{"formula": "YIrSi", "sg": "P21/c", "xc": "r2SCAN", "colour CIELAB (L*)": 75, "colour CIELAB (a*)": 2, "colour CIELAB (b*)": 2, "colour CIELAB (C*)": 3}